Within r2SCAN+rVV10, K2HgTe2 (I4/mmm) is found to have a mass density of 3.98 g/cm³, an energy relative to competing phases of 67 meV per atom and an E_coh of 2.34 eV per atom.
Nb (-3% uniaxial strain along [110], other dimensions held) was studied in TPSS, where its calculated E_gap equals 0.0 eV. When unstrained Nb (Im-3m) is measured, the band gap is 0 eV (a metal, no gap).